First-principles data

Nb1 Se4 Te2 W2 (P3m1) was studied in mBEEF (remark: doubtful: it includes the strain energy of another functional's geometry), where its formation energy equals -0.41 eV/atom.
Within DFT-r2SCAN, intermetallic Ni<sub>5</sub>IrZn<sub>4</sub> (P4/mmm) is found to have a worst-axis resistivity scaling figure of merit ρ<sub>0</sub> × λ of 11.7 ×10⁻¹⁶ Ω m² and a current spin polarization of 22 %.
Ge1 K1 Nd1 S4 (P2<sub>1</sub>) was studied in r2SCAN+rVV10 (remark: without LO-TO splitting), where its highest-frequency Γ mode without LO–TO splitting equals 423 cm⁻¹.
Within DFT-r2SCAN, Sr3Ca2Pd2 (C2/m) is found to have a σ<sub>abs</sub>/V for a small spherical nanoparticle in water at λ = 400–700 nm of 46 μm²/μm³ and a σ<sub>abs</sub>/V for a small spherical nanoparticle in water at λ = 700–1350 nm of 6.0 μm²/μm³.
intermetallic YPtSn (P-62m) was studied in DFT-r2SCAN, where its superconducting transition temperature for μ* = 0.10 equals 0.00 K and its superconducting transition temperature for μ* = 0.16 equals 0.00 K.
intermetallic MnFeInGa (Pmmm) (-1% biaxial strain in the (010) plane) was studied in DFT-r2SCAN, where its lowest optical-branch frequency at the BZ center (negative for an imaginary mode) equals 112.2 cm⁻¹.
Within DFT-r2SCAN, Pb2EuAl3O8 (Pn-3m) is found to have a N<sub>v</sub> at 300 K of 8.6e+20 cm⁻³, an energy separation to the next valence band of the same spin of 0.00 eV and a magnitude of the VBM offset between spin channels of 0.30 eV.
Within r2SCAN+rVV10 shifted to the HSE06 gap, C<sub>11</sub>H<sub>16</sub>Cl<sub>3</sub>N<sub>3</sub>OV (P2<sub>1</sub>) is found to have a n(0) of 1.70, an electronic dielectric constant of 2.88, a real part of the complex refractive index at 589 nm of 1.72, a static electronic birefringence of 0.099, a refractive-index anisotropy at 589 nm of 0.105 and an Abbe number (ν<sub>d</sub>) of 41.
Within r2SCAN with HSE06's shift, melt-quenched amorphous HfAlO<sub>x</sub>N<sub>y</sub> (Hf:Al = 59:41, O:N = 76:24) (remark: a learned potential made the glass) is found to have a calculated Tauc gap of 4.049 eV and a RI at 633 nm of 2.109.
Within DFT-r2SCAN, the strontium cerium zinc nitride SrCe<sub>2</sub>ZnN<sub>4</sub> (Cmcm) is found to have an electron effective mass of 10.00 mₑ.
corundum-type In<sub>2</sub>S<sub>3</sub> was studied in DFT-HSE06, where its calculated E<sub>g</sub> (direct) equals 1.62 eV and its calculated E<sub>g</sub>^SOC equals 1.39 eV. When In2S3 (β, I41/amd) is measured, the smallest direct gap is 2.03 eV (300 K, optical) and the band gap is 2.1 eV (indirect).
Within DFT-HSE06, the thallium silver hafnium telluride Tl<sub>2</sub>Ag<sub>2</sub>HfTe<sub>4</sub> (C222) is found to have a calculated E<sub>g</sub> (direct) of 2.12 eV, a calculated density of 7.10 g/cm3 and a formation energy ΔE<sub>cp</sub> relative to the most competing phases of 21 meV/atom.
Within r2SCAN + spin-orbit coupling, CB electrons in samarium vanadium oxide SmVO<sub>4</sub> (I4<sub>1</sub>/amd) is found to have a Seebeck coefficient S at T = 300 K and doping concentration 1e+18 cm⁻³ of -510 μV K⁻¹, a Seebeck coefficient S at T = 300 K and doping concentration 1e+19 cm⁻³ of -314 μV K⁻¹, a Seebeck coefficient S at T = 300 K and doping concentration 1e+20 cm⁻³ of -136 μV K⁻¹ and a Seebeck coefficient S at T = 300 K and doping concentration 1e+21 cm⁻³ of -36 μV K⁻¹.
Within DFT-r2SCAN, the zirconium nitride Zr<sub>4</sub>N<sub>3</sub> (C2/m) is found to have a plasma energy ħω_p of 3.58 eV, a Fermi-surface rms average of v<sub>F</sub> of 4.40 ×10⁵ m/s, a product of electrical resistivity ρ and carrier mean free path λ of 17.7 ×10⁻¹⁶ Ω m², a minimum plasma frequency of 3.17 eV, a largest intraband plasma frequency of 4.12 eV and a ρλ product along the best axis of 13.4 ×10⁻¹⁶ Ω m².
Within r2SCAN+rVV10, the manganese iron sulfide MnFeS<sub>2</sub> (P-4m2) is found to have an electron effective mass in the ab plane of 1.0 mₑ and an effective mass of electrons along the crystallographic c axis of 1.3 mₑ.
Ca1 O8 P2 V1 (C2/m) was studied in r2SCAN+U, where its shear elastic modulus equals 58 GPa and its Young's modulus equals 141 GPa.
intermetallic ZrTiRh<sub>4</sub>Zn<sub>2</sub> (P4/mmm) was studied in DFT-r2SCAN, where its imaginary dielectric function ε<sub>2</sub> (interband only) at 0.5 eV equals 59, its imaginary dielectric function ε<sub>2</sub> (interband only) at 0.75 eV equals 60, its imaginary dielectric function ε<sub>2</sub> (interband only) at 1 eV equals 45, its imaginary dielectric function ε<sub>2</sub> (interband only) at 1.25 eV equals 38, its imaginary dielectric function ε<sub>2</sub> (interband only) at 1.5 eV equals 30 and its imaginary dielectric function ε<sub>2</sub> (interband only) at 2 eV equals 16.
Within SOGGA, Sn substituting for Ge in BaAl2Ge2 (I4/mmm) (1 in 10) is found to have a N(E) within ~0.4 eV of E<sub>F</sub> of 0.256 states/eV per atom.
intermetallic Co<sub>2</sub>Ni<sub>5</sub> (C2/c) was studied in DFT-r2SCAN, where its Co 3d orbital occupancy per atom equals 7.7, its band center ε_3d − E<sub>F</sub> of occupied Co states equals -3.06 eV, its Ni 3d orbital occupancy per atom equals 8.8 and its band center ε_3d − E<sub>F</sub> of occupied Ni states equals -2.45 eV.
farringtonite Mg3(PO4)2 (P21/c) was studied in DFT-r2SCAN, where its K/μ equals 1.79, its compressional wave velocity equals 7.20 km/s, its v<sub>t</sub> equals 4.07 km/s, its mean sound velocity v<sub>m</sub> equals 4.53 km/s, its Debye temperature T<sub>D</sub> equals 586 K and its κ<sub>min</sub> equals 1.6 W/m-K.
Within r2SCAN + spin-orbit coupling, Bi3 S1 Te2 (P-3m1) (remark: The undoped crystal's own electrons and holes change the coefficient by 10 μV/K or more up to 10¹⁹ per cm³ at 300 K, up to 10²⁰ at 600 K and up to 10²⁰ at 900 K, and the second set's often at heavier doping and lower temperature too. Those values hang on the gap, and on giving electrons and holes the same relaxation time. r2SCAN usually makes a gap too narrow. HSE06 gives these bands a gap of 0.04 eV) is found to have a 300 K thermoelectric power (TEP) without doping of 83 μV K⁻¹ and a 600 K thermoelectric power (TEP) without doping of 26 μV K⁻¹.
Within PBEsol+SOC, intermetallic Hf<sub>2</sub>WAl<sub>2</sub>Ga (C2/m) is found to have a N(E) within ~0.2 eV of E<sub>F</sub> of 0.660 states/eV per atom.
a-Ta<sub>0.38</sub>Ti<sub>0.37</sub>Ni<sub>0.25</sub> was studied in DFT-r2SCAN (remark: a learned potential made the glass), where its harmonic specific heat at 500 K equals 0.241 kJ/(kg K) and its harmonic specific heat at 600 K equals 0.243 kJ/(kg K).
Within r2SCAN+rVV10 shifted to the HSE06 gap, the cesium strontium protactinium sulfide CsSr<sub>2</sub>PaS<sub>5</sub> (Immm) is found to have a calculated absorption onset relative to the band gap of 0.14 eV, a photon energy hν at the 10 per micron onset of direct absorption of 3.10 eV, an α<sub>direct</sub> at λ = 589 nm of 0.00 per μm and a photovoltaic efficiency limit of a 0.5 μm film from direct optical transitions of 8.8 %.
andalusite-type Al<sub>2</sub>GeO<sub>5</sub> was studied in r2SCAN shifted to the HSE06 gap, where its refractive index along the a axis at 589 nm equals 1.67, its index of refraction for b-polarized light (589 nm) equals 1.67 and its RI at 589 nm (along c) equals 1.66.
Within the study of a defect (r2SCAN+rVV10, against HSE06's band edges, with one trapped carrier's self-interaction removed), N<sub>O</sub> in O2 Se1 Y2 (I4/mmm) is found to have a ΔH<sub>f</sub> of the defect at E<sub>F</sub> = E<sub>VBM</sub> + E<sub>g</sub>/2 in its most favorable growth limit of 0.96 eV.
MnF<sub>2</sub>(110) (P4<sub>2</sub>/mnm) grown on InGaO<sub>3</sub>(10-12) (P6<sub>3</sub>/mmc) was studied in r2SCAN+rVV10 with HSE06 band edges, where its VBO (MnF<sub>2</sub> relative to InGaO<sub>3</sub>) equals 1.22 eV and its CBO (MnF<sub>2</sub> relative to InGaO<sub>3</sub>) equals 2.74 eV.
Within r2SCAN+U, the iron zirconium fluoride FeZr<sub>3</sub>F<sub>15</sub> (R-3c) is found to have a d<sub>NN</sub>(Fe–F) of 1.96 angstrom and a d<sub>NN</sub>(Zr–F) of 2.07 angstrom.
the hafnium zirconium germanide HfZr<sub>3</sub>Ge<sub>2</sub> (Fmm2) was studied in DFT-r2SCAN, where its CIE L* equals 75, its CIELAB a* equals 1, its CIELAB b* equals 1 and its CIELAB chroma equals 2.
Within DFT-r2SCAN, Mg2Pt2Al (Immm) is found to have a spectral width of the indefinite-permittivity range of 1.13 eV and a mean interband ε″ (800–2500 nm) of 16.
VFeCo (I4mm) was studied in DFT-r2SCAN, where its V local moment equals -1.14 μ_B, its Fe local moment equals 2.67 μ_B and its Co local moment equals 1.77 μ_B.
Within a hydrogen-like model (on r2SCAN+rVV10's band mass), H<sub>i</sub> in Hg3 S2 Se1 (Cc) (remark: a hydrogen-like estimate) is found to have a trap depth of the deepest defect level, relative to the nearest band edge of 0.00 eV and a donor energy level below the bottom of the conduction band of 0.00 eV.